| Crystal | Functional | Remark | Result | experiment |
|---|---|---|---|---|
| Ga2AsSb(001) with a RuGa overlayer | r2SCAN with HSE06 band edges | this method failed its lab check | Schottky barrier Φ_n 0.20 eV; Schottky barrier Φ_p 0.21 eV | - |
| Cmcm TiSi2(010) on P-62m CaAgP(10-10) | r2SCAN+rVV10 with HSE06 band edges | this method failed a lab check: a barrier's change between two metals on one substrate | Schottky barrier Φ_n 0.07 eV; Schottky barrier Φ_p 0.07 eV | - |
| ZnO(10-10) with a Rh3Te2 overlayer | r2SCAN with HSE06 band edges | this method failed its lab check | Schottky barrier Φ_n 0.34 eV; Schottky barrier Φ_p 2.16 eV | - |
| D022 NbGa3(001)/cubic FeS2(100) | r2SCAN+rVV10 with HSE06 band edges | this method failed a lab check: a barrier's change between two metals on one substrate | Schottky barrier Φ_n 0.66 eV; Schottky barrier Φ_p 1.58 eV | - |
| cubic YPd3(110)/perovskite YScO3(001) | r2SCAN+rVV10 with HSE06 band edges | this method failed a lab check: a barrier's change between two metals on one substrate | Schottky barrier Φ_n 2.92 eV; Schottky barrier Φ_p 3.38 eV | - |
| L21 Co2FeAl(110)/monoclinic NdSe2(100) | r2SCAN+rVV10 with HSE06 band edges | this method failed a lab check: a barrier's change between two metals on one substrate; 4f levels left out | Schottky barrier Φ_n -0.24 eV; Schottky barrier Φ_p 0.68 eV | - |
| orthorhombic HfSi(110)/hexagonal AlN(10-10), lattice match 2 | r2SCAN+rVV10 with HSE06 band edges | this method failed a lab check: a barrier's change between two metals on one substrate | Schottky barrier Φ_n 2.65 eV; Schottky barrier Φ_p 2.99 eV | - |
| tetragonal Nb4O5(100)/tetragonal BaTiO3(110) | r2SCAN+rVV10 with HSE06 band edges | this method failed a lab check: a barrier's change between two metals on one substrate | Schottky barrier Φ_n 0.0504 eV; Schottky barrier Φ_p 3.23 eV | - |
| MgSiN2(100) (β-NaFeO2 structure)–Al(001) interface | r2SCAN+rVV10 with HSE06 band edges | - | Schottky barrier Φ_n 2.59 eV | - |
| Ca-terminated CaTiO3(010) (orthorhombic perovskite structure)–Cu(001) interface | r2SCAN+rVV10 with HSE06 band edges | - | Schottky barrier Φ_n 0.720 eV | - |
| GaN(0001) with a MgIr2 overlayer | r2SCAN with HSE06 band edges | this method failed its lab check | Schottky barrier Φ_n 0.00 eV; Schottky barrier Φ_p 3.16 eV | - |
| orthorhombic Ag3Sn(001)/rock-salt MgO(100) | r2SCAN+rVV10 with HSE06 band edges | this method failed a lab check: a barrier's change between two metals on one substrate | Schottky barrier Φ_n 3.49 eV; Schottky barrier Φ_p 3.20 eV | - |
| fcc Al(100)/hexagonal AlN(10-10), lattice match 2 | r2SCAN+rVV10 with HSE06 band edges | this method failed a lab check: a barrier's change between two metals on one substrate | Schottky barrier Φ_n 2.42 eV; Schottky barrier Φ_p 3.22 eV | Al on AlN: Schottky barrier for electrons 1.76 eV (film) |
| orthorhombic SrSn(010)/tetragonal MgF2(100) | r2SCAN+rVV10 with HSE06 band edges | this method failed a lab check: a barrier's change between two metals on one substrate | Schottky barrier Φ_n 1.12 eV; Schottky barrier Φ_p 8.51 eV | - |
| I4/mcm Mo5Ge3(110) on Fd-3m Si(111) | r2SCAN+rVV10 with HSE06 band edges | this method failed a lab check: a barrier's change between two metals on one substrate | Schottky barrier Φ_n 0.44 eV; Schottky barrier Φ_p 0.68 eV | - |
| NiAs on Cd2SeTe(001) | r2SCAN with HSE06 band edges | this method failed a lab check: a barrier's change between two contacts on one III–V crystal; this method failed a lab check: a barrier's change between two nitrides or other such compounds on Si or Ge | Schottky barrier Φ_n 0.108 eV; Schottky barrier Φ_p 0.989 eV | - |
| Re(0001)/1L-arsenene | r2SCAN+rVV10 with HSE06 band edges | this method failed a lab check: a barrier's change between two contacts, against spectra | Schottky barrier Φ_n 0.697 eV; Schottky barrier Φ_p 1.41 eV | - |
| GaPO4(01−12) (berlinite structure)–Ir(111) interface | r2SCAN+rVV10 with HSE06 band edges | - | Schottky barrier Φ_n 2.70 eV | - |
| Pa-3 PdSb2(110) on Fm-3m CaF2(110) | r2SCAN+rVV10 with HSE06 band edges | this method failed a lab check: a barrier's change between two metals on one substrate | Schottky barrier Φ_n 4.24 eV; Schottky barrier Φ_p 5.25 eV | - |
| cubic NiAl(110)/chalcopyrite MgGeP2(101) | r2SCAN+rVV10 with HSE06 band edges | this method failed a lab check: a barrier's change between two metals on one substrate | Schottky barrier Φ_n 0.87 eV; Schottky barrier Φ_p 1.21 eV | - |
| Hf-terminated SrHfO3(101) (orthorhombic perovskite structure)–CuZn(110) interface | r2SCAN+rVV10 with HSE06 band edges | - | Schottky barrier Φ_n 2.73 eV | - |
| Si(110) with a CoSi overlayer, with interfacial Y | r2SCAN with HSE06 band edges | this method failed its lab check | Schottky barrier Φ_n 0.26 eV; Schottky barrier Φ_p 0.86 eV | - |
| GaSb(001) with an YCu5 overlayer | r2SCAN with HSE06 band edges | this method failed its lab check | Schottky barrier Φ_n 0.20 eV; Schottky barrier Φ_p 0.33 eV | - |
| monolayer phosphorene on TiS2 | r2SCAN+rVV10 with HSE06 band edges | this method failed a lab check: a barrier's change between two contacts, against spectra | Schottky barrier Φ_n 1.30 eV; Schottky barrier Φ_p 0.222 eV | - |